Calculations on Bi4Te3S3 [R3m] with a fit to the RPA's screening (on r2SCAN's bands) yield an inverse range of the screening of 1.18 Å⁻¹. Calculations on Zn8(NH2)3(OH)2F11 [P1, triclinic] with a fit to the RPA's screening (on r2SCAN's bands) yield an inverse range of the screening of 1.36 Å⁻¹. Calculations on Sr(SCN)2 [C2/c, monoclinic] with a fit to the RPA's screening (on r2SCAN's bands) yield an inverse range of the screening of 1.29 Å⁻¹. Calculations on LuCuSe2 [C2/m, monoclinic] with a fit to the RPA's screening (on r2SCAN's bands) yield an inverse range of the screening of 1.28 Å⁻¹. Calculations on Ba3Ga3TaSi2O14 [P321, trigonal] with a fit to the RPA's screening (on r2SCAN's bands) yield an inverse range of the screening of 1.38 Å⁻¹. Calculations on ordered Hf0.25Ti0.75O2 [P-1, triclinic] with a fit to the RPA's screening (on r2SCAN's bands) yield an inverse range of the screening of 1.47 Å⁻¹. Calculations on ZrSiO4 [I41/amd] with a fit to the RPA's screening (on r2SCAN's bands) yield an inverse range of the screening of 1.46 Å⁻¹. With a fit to the RPA's screening (on r2SCAN's bands), we obtain for Sr2AlSbO6 [Fm-3m, cubic] an inverse range of the screening of 1.49 Å⁻¹.